Simulation summary

When YScAs (P4/nmm) is calculated with PET-MAD-S 1.6 (machine-learned potential), the shear modulus (Hill average) is 57.39 GPa, the Young's modulus (Hill average) is 137.8 GPa, the elastic constant C11 is 137.2 GPa, the elastic constant C12 is 60.87 GPa, the elastic constant C13 is 33.60 GPa and the elastic constant C33 is 160.7 GPa. When Br2 I2 Rb2 Sn1 (No. 139) is calculated with PET-OMAD-S (machine-learned potential), the shear modulus (Hill average) is 4.99 GPa, the Young's modulus (Hill average) is 13.31 GPa, the elastic constant C11 is 36.16 GPa, the elastic constant C12 is 4.53 GPa, the elastic constant C13 is 4.54 GPa and the elastic constant C33 is 23.50 GPa.